Crystal, Symmetry, Case, Functional, Remark, Result
potassium silver nitrate (KAg(NO3)2), "C2/c, No. 15", -, DFT-r2SCAN, -, E(VB) − E(VB−1) 0.00 eV
FeGa3(101) grown on cubic HfO2(110), -, -, r2SCAN+rVV10 with HSE06 band edges, -, valence band offset (FeGa3 relative to HfO2) 3.27 eV; conduction band offset (FeGa3 relative to HfO2) -1.24 eV
C4F6, R-3m, -, DFT-r2SCAN, doubtful, average electron effective mass 8.50 m_0
ordered In0.25Al0.75P, "I4/mmm, No. 139", lattice parameters set to InAl3As4 values, DFT-r2SCAN, -, avg. NN distance rNN 2.622 Å; mean P-site bond distance (CN = 6) 2.696 Å
Ga2Pd2Hf, "Pmmn, No. 59", -, DFT-r2SCAN, -, PDOS(EF) of hafnium 5d orbitals per eV per atom of Hf 0.91; PDOS(EF) of palladium 4d orbitals per eV per atom of Pd 0.23; PDOS(EF) of gallium 4s orbitals per eV per atom of Ga 0.044; PDOS(EF) of gallium 4p orbitals per eV per atom of Ga 0.25
VNaFr2Cl6, "Fm-3m, No. 225", -, DFT-HSE06, -, magnitude of the largest V magnetic moment within atomic spheres 1.76 μB
Nb3V2Ru, Cmmm, -, DFT-r2SCAN, -, absolute value of eQV_zz/h at the ruthenium nucleus 64.3 MHz; position of the highest-frequency peak in the ruthenium NQR spectrum 19.3 MHz
LuMg(100) on top of TaP(001), -, -, r2SCAN+rVV10, -, contact potential difference (CPD) -1.31 eV
PbFCl-type CaBrF, P4/nmm, -, DFT-HSE06, -, calculated Eg 6.59 eV
Cd2SeS, I-42d, -, r2SCAN+rVV10, -, G-modulus 15 GPa; elastic modulus 42 GPa
PdCdCsBr6, "C2, No. 5", -, r2SCAN+rVV10, -, energy above the ground-state hull 95 meV per atom; cohesion energy 2.63 eV atom⁻¹; ρ 4.21 g/cm³
FeTlO2Br2, "Pmm2, No. 25", -, DFT-HSE06, -, magnitude of the largest Fe magnetic moment within atomic spheres 3.94 μB
Cu6Li6Na, "Immm, No. 71", -, r2SCAN+rVV10, -, magnetic moment per atom 0.00 Bohr magnetons per atom
NaKTe, "Pnma, No. 62", -, r2SCAN+rVV10, -, phonon cut-off frequency ν_max 191 cm⁻¹; highest Γ-point LO phonon wavenumber 191 cm⁻¹; average phonon frequency 110 cm⁻¹; θD (from mean phonon frequency) 211 K; width of the largest phonon bandgap 12 cm⁻¹; phonon zero-point energy EZP 20.4 meV per atom
TaOI2Br, C2/m, -, DFT-HSE06, -, calculated smallest valence-to-conduction band separation at the same k-point 1.97 eV
tetragonal SiS2, I-42d, -1.5% uniaxial strain along [001], HSEsol, -, calculated direct band gap 4.231 eV